Ni2WO6 (P-1) by r²SCAN+U → formation energy from the elements -1.5 eV per atom
MnP-type iridium monosilicide (Pnma) by r²SCAN, corrected for spin-orbit coupling → formation energy from the elements -0.7 eV per atom; vs measured: formation enthalpy -134 kJ/mol, or -0.694 eV/atom (298 K)
CsThBS4 (P21/m) by r²SCAN+rVV10 → formation energy from the elements -1.6 eV per atom
RbSr2AtO6 (R-3) by DFT-r2SCAN → formation energy from the elements -1.7 eV per atom
BiCuMg30O32 (P4/mmm) by DFT-r2SCAN → formation energy from the elements -2.8 eV per atom
Sc2Ag (I4/mmm) by DFT-r2SCAN → formation energy from the elements -0.2 eV per atom
Pd4Ga (Fdd2) by DFT-r2SCAN → formation energy from the elements -0.3 eV per atom
Fe5Ge (P-3m1) by DFT (LDA) → formation energy from the elements -0.1 eV per atom